compound  space group  theory  remark  result
PbHfO3  Ima2, No. 46  r2SCAN  -  volume of the unit cell 303.4 Å³; number of formula units Z 4
Hf3SSe5  Cm, No. 8  PET-OMat-S+D3(BJ) (machine-learned potential)  -  unit cell volume 429.8 Å³; number of formula units Z 2; volume per atom 23.88 Å³
MgCdSe2O8  C2/m, No. 12  PBE  -  cell volume (24 atoms) 333.9 Å³
MgPtCuGa  F-43m  revTPSS  -  unit cell volume 229.3 Å³; number of atoms in the cell 16
BaSrGe4P4  P2/m, No. 10  rVV10  -  unit cell volume 242.1 Å³; number of formula units Z 1
Ca4Bi2O  I4/mmm  vdW-DF-C09  -  unit cell volume (Z = 2) 358.5 Å³; volume per atom 25.61 Å³
Ba2CdAs2  Cmc2_1, No. 36  MACE-MPA-0 (machine-learned potential)  -  cell volume V (20 atoms) 669.3 Å³
RhAuCuZn  Pmmm  LDA  doubtful: it relaxed to a cell whose proportions differ from the given one's by over 8%  volume of the conventional unit cell 53.05 Å³; number of atoms in the cell 4; volume per atom 13.26 Å³
AlNbO4  C2/c  SevenNet-0 (machine-learned potential)  -  volume of the unit cell (24 atoms) 234.7 Å³
Ta2NiAl3  R-3m  r2SCAN+SOC  -  unit cell volume (hexagonal axes) 262.8 Å³; number of formula units Z 3
CoPO  P2_13, No. 198  HSE06  -  unit cell volume 124.0 Å³; number of formula units Z 4
InGa2AlSe6  R3, No. 146  LDA  -  volume of the conventional unit cell (hexagonal axes) 650.0 Å³; number of atoms in the cell 30
In3As2Sb  P3m1, No. 156  PBE+D3(BJ)  -  cell volume V (Z = 1) 182.4 Å³; volume per atom 30.40 Å³
InAl5N5P  P3m1  PBE  -  cell volume V (12 atoms) 156.3 Å³
Mo2SSe2Te  P3m1, No. 156  PBE+D3(BJ)  -  cell volume V 120.6 Å³; number of atoms in the cell 6
Cd3Zn2Se5  Cm, No. 8  PBEsol  -  unit cell volume 512.9 Å³; number of formula units Z 2; volume per atom 25.65 Å³
Mg3Ge2Nb2O12  P-1, No. 2  r2SCAN+U  -  cell volume (Z = 1) 219.1 Å³
LiFeAlH6  P63  r2SCAN  -  unit-cell volume (Z = 2) 139.9 Å³
Sc2Zr2Co2In5  Pbam, No. 55  r2SCAN  -  cell volume V 443.3 Å³; number of atoms in the cell 22
CaLaCu4  Imm2, No. 44  PET-OMat-S (machine-learned potential)  -  unit cell volume 232.6 Å³; number of formula units Z 2
Gd2HgPb3  Cmmm, No. 65  r2SCAN  -  volume of the unit cell (Z = 2) 331.4 Å³; volume per atom 27.62 Å³
In3AlN4  Pm, No. 6  GFN1-xTB (tight binding)  -  unit cell volume 128.4 Å³; number of formula units Z 1
black P  -  r2SCAN+D3(BJ)  -  unit-cell volume 155.4 Å³; number of atoms in the cell 8
Ca2STe  P4/mmm, No. 123  PET-OMat-S (machine-learned potential)  -  unit-cell volume 113.3 Å³; number of formula units Z 1